First-principles data

With r2SCAN meta-GGA, we obtain for hafnium diphosphate (Pnnm) a nearest neighbours (P–O) of 1.51 Å and a nearest neighbours (Hf–O) of 2.05 Å.

Calculations on Mg(N3)2·6H2O (Fmmm) with r²SCAN+rVV10 yield a nearest neighbours (O–H) of 0.97 Å, a nearest neighbours (N–N) of 1.17 Å and a nearest neighbours (Mg–O) of 2.02 Å.

With r²SCAN+rVV10, we obtain for C13H15N3O2S (P-1) a nearest neighbours (C–H) of 1.08 Å, a nearest neighbours (C–N) of 1.15 Å, a nearest neighbours (C–C) of 1.39 Å and a nearest neighbours (O–S) of 1.44 Å.

Calculations on Y6Ru5Au (Immm) with r2SCAN meta-GGA yield a nearest neighbours (Y–Ru) of 2.90 Å and a nearest neighbours (Y–Au) of 3.01 Å.

With r²SCAN+rVV10, we obtain for C13H12N4O2 (P-1) a nearest neighbours (H–O) of 1.00 Å, a nearest neighbours (C–H) of 1.08 Å, a nearest neighbours (C–N) of 1.31 Å, a nearest neighbours (C–C) of 1.36 Å and a nearest neighbours (C–O) of 1.36 Å.

Calculations on TaMoTe4 (Pmn21) with r²SCAN+rVV10 yield a nearest neighbours (Mo–Te) of 2.72 Å and a nearest neighbours (Ta–Te) of 2.75 Å.

Calculations on C6H10AuCl (P4_1) with r²SCAN+rVV10 yield a nearest neighbours (C–H) of 1.09 Å, a nearest neighbours (C–C) of 1.24 Å, a nearest neighbours (Au–C) of 2.14 Å and a nearest neighbours (Au–Cl) of 2.29 Å.

With r2SCAN meta-GGA, we obtain for Zr6GaBi2 (P-62m) a nearest neighbours (Zr–Ga) of 2.72 Å and a nearest neighbours (Zr–Bi) of 3.00 Å.

Calculations on AgNiTiS3 (P2_1/m) with r2SCAN meta-GGA yield a nearest neighbours (Ni–S) of 2.19 Å, a nearest neighbours (Ti–S) of 2.36 Å and a nearest neighbours (Ag–S) of 2.65 Å.

Calculations on NaGaO2 (R-3m) with r2SCAN meta-GGA yield a nearest neighbours (Ga–O) of 2.02 Å and a nearest neighbours (Na–O) of 2.35 Å.

Calculations on La3Ni2In3 (C2/m) with r2SCAN meta-GGA yield a nearest neighbours (La–Ni) of 2.64 Å, a nearest neighbours (Ni–In) of 2.64 Å and a nearest neighbours (La–In) of 3.32 Å.

With r²SCAN+U, we obtain for CsCeIn2I6 (R3) a nearest neighbours (Ce–I) of 3.15 Å, a nearest neighbours (In–I) of 3.39 Å and a nearest neighbours (Cs–I) of 3.81 Å.

With r²SCAN+rVV10, we obtain for Ce7FeBr12 (R-3) a nearest neighbours (Ce–Fe) of 2.73 Å and a nearest neighbours (Ce–Br) of 3.01 Å.

With r2SCAN meta-GGA, we obtain for MnFeAl12 (Amm2) a nearest neighbours (Fe–Al) of 2.40 Å and a nearest neighbours (Mn–Al) of 2.42 Å.

With r2SCAN meta-GGA, we obtain for Ga4Al (P4/mmm) a nearest neighbours (Ga–Ga) of 2.60 Å and a nearest neighbours (Ga–Al) of 2.72 Å.

Calculations on RbCaPSe4 (P21/m) with r²SCAN+rVV10 yield a nearest neighbours (P–Se) of 2.20 Å, a nearest neighbours (Ca–Se) of 2.96 Å and a nearest neighbours (Rb–Se) of 3.43 Å.

Calculations on U2ClF6 (C2/m) with r²SCAN+U yield a nearest neighbours (U–F) of 2.31 Å and a nearest neighbours (U–Cl) of 2.74 Å.

Calculations on MnSb4O12 (P1) with r²SCAN+U yield a nearest neighbours (Mn–O) of 1.86 Å and a nearest neighbours (Sb–O) of 1.88 Å.

Calculations on Ti2IrZn (P4/mmm) with r2SCAN meta-GGA yield a nearest neighbours (Ti–Ir) of 2.69 Å and a nearest neighbours (Ti–Zn) of 2.69 Å.

With r2SCAN meta-GGA, we obtain for PtAu2Sn8 (C2/m) a nearest neighbours (Pt–Sn) of 2.66 Å and a nearest neighbours (Au–Sn) of 2.77 Å.

With r2SCAN meta-GGA, we obtain for Hf6CuIn2 (P-62m) a nearest neighbours (Hf–Cu) of 2.64 Å and a nearest neighbours (Hf–In) of 3.00 Å.

With r²SCAN+rVV10, we obtain for In7SnBi5 (Cm) a nearest neighbours (In–In) of 2.91 Å, a nearest neighbours (In–Sn) of 3.05 Å, a nearest neighbours (Sn–Bi) of 3.06 Å and a nearest neighbours (In–Bi) of 3.08 Å.

With r2SCAN meta-GGA, we obtain for TiCoRuSi (F-43m) a nearest neighbours (Co–Si) of 2.54 Å, a nearest neighbours (Ti–Co) of 2.54 Å and a nearest neighbours (Ti–Ru) of 2.54 Å.

With r²SCAN+rVV10, we obtain for Rb2MgI2Cl2 (I4/mmm) a nearest neighbours (Mg–Cl) of 2.55 Å, a nearest neighbours (Mg–I) of 2.92 Å and a nearest neighbours (Rb–Cl) of 3.44 Å.

Calculations on CsReCl6 (C2/c) with r²SCAN+rVV10 yield a nearest neighbours (Re–Cl) of 2.32 Å and a nearest neighbours (Cs–Cl) of 3.51 Å.

With r2SCAN meta-GGA, we obtain for Y3Pt2 (P4/mbm) a nearest neighbours (Y–Pt) of 2.97 Å.

With r2SCAN meta-GGA, we obtain for La3Pd4Ga2 (C2/m) a nearest neighbours (Pd–Ga) of 2.61 Å and a nearest neighbours (La–Pd) of 2.94 Å.

With r2SCAN meta-GGA, we obtain for Y2CuAu3Si4 (P-4m2) a nearest neighbours (Au–Si) of 2.43 Å, a nearest neighbours (Cu–Si) of 2.48 Å and a nearest neighbours (Y–Si) of 3.07 Å.

Calculations on MnFePd3 (C2/m) with r2SCAN meta-GGA yield a nearest neighbours (Fe–Fe) of 2.46 Å and a nearest neighbours (Mn–Pd) of 2.63 Å.

With r2SCAN meta-GGA, we obtain for Pd2Au5Al (Pbam) a nearest neighbours (Pd–Al) of 2.62 Å, a nearest neighbours (Au–Al) of 2.72 Å, a nearest neighbours (Pd–Au) of 2.77 Å and a nearest neighbours (Au–Au) of 2.80 Å.

With r²SCAN+U, we obtain for Fe2AlO4 (P4_122) a nearest neighbours (Al–O) of 1.91 Å and a nearest neighbours (Fe–O) of 2.00 Å.

Calculations on K2Al2Si3O10 (Fdd2) with r2SCAN meta-GGA yield a nearest neighbours (Si–O) of 1.61 Å, a nearest neighbours (Al–O) of 1.74 Å and a nearest neighbours (K–O) of 2.78 Å.